{"formula": "Mg14MnNiO16", "sg": "Pmmm, orthorhombic", "case": "temperature: 300 K", "xc": "r2SCAN+U", "heat-carrier mean free path (median) [nm]": 210, "median group velocity vg of the heat carriers [km s⁻¹]": 5.9, "median lifetime of the phonons responsible for heat conduction [ps]": 37}
{"formula": "L21 CrRu2Sn", "case": "neutral Ru-site vacancy (VRu), Ru-rich growth conditions", "xc": "r²SCAN", "formation energy E_f [eV]": 1.3}
{"formula": "(101)-oriented AgNiPt4 surface", "sg": "P4/mmm, tetragonal", "case": "8.0 Å thick layer", "xc": "MACE-MPA-0 (machine-learned potential)", "surface energy σ [J/m2]": 1.7}
{"formula": "Ca3Sn2Zn4", "sg": "C2/m, monoclinic", "xc": "r²SCAN", "B0 [GPa]": 44}
{"formula": "(0001)-oriented hcp Sn surface", "case": "16.0 Å thick layer", "xc": "r²SCAN", "surface energy σ [J/m2]": 0.3, "experiment": "Sn (I41/amd): mean surface energy 0.673 J/m² (at melting point, in vacuum, zero creep)"}
{"formula": "CuFr5O2Te", "sg": "P4/mmm, tetragonal", "case": "-3% biaxial strain parallel to (110)", "xc": "HSE", "atomic volume [Å³ per atom]": 39}
{"formula": "anilite (Cu7S4)", "xc": "r²SCAN", "elastic constant C11 [GPa]": 129, "elastic constant C12 [GPa]": 65.2, "elastic constant C13 [GPa]": 79.5, "elastic constant C22 [GPa]": 127, "elastic constant C23 [GPa]": 77.0, "elastic constant C33 [GPa]": 111}
{"formula": "CaCuZn2", "sg": "R3m, rhombohedral", "xc": "r²SCAN", "color coordinate L*": 83, "CIELAB red-green coordinate a*": 2, "color parameter b*": 1, "CIE 1976 a,b chroma": 2}
{"formula": "GdInPd2", "sg": "Fm-3m, cubic", "case": "-1% biaxial strain parallel to (001)", "xc": "GGA-PBEsol", "density of states within about 0.2 eV of the Fermi energy [states/eV per atom]": 0.561, "mean Fermi velocity ⟨vF⟩ [10⁵ m/s]": 6.139, "spin polarization ratio near the Fermi energy [%]": -1.67, "largest single-site spin moment (m_max) [Bohr magnetons]": 6.997, "strain energy [meV/atom]": 1.186, "direction-averaged in-plane stress σip (positive for tension) [GPa]": -1.051}
{"formula": "MgO5Ti2", "sg": "Cmc21, orthorhombic", "case": "temperature: 300 K", "xc": "r²SCAN", "heat-carrier mean free path (median) [nm]": 41, "median group velocity vg of the heat carriers [km s⁻¹]": 4.1, "median lifetime of the phonons responsible for heat conduction [ps]": 7.5}
{"formula": "LaSTeTl", "sg": "R-3m, rhombohedral", "xc": "r2SCAN+rVV10", "effective mass of electrons [m₀]": 1.80}
{"formula": "Mo2NbP4Ta", "sg": "Amm2, orthorhombic", "xc": "r²SCAN", "atomic volume [Å³ per atom]": 15}